Pa2NiSi3 [Pmm2] | r²SCAN | density of states at the Fermi level with spin-orbit coupling: 1.12 per eV per atom
MoAu4 [R-3m] | EAM (force field) | wavenumber of the lowest-lying optical phonon at the Brillouin zone centre (negative if imaginary): 29.90 cm-1